Calculated properties

crystal	symmetry	functional	remark	KScSe2–NaScSe2 mixing energy (R3m endmembers as reference) [meV/atom]
Sc3Na2KSe6	Cm	HSE06	doubtful: it includes the strain energy of another functional's geometry	12.18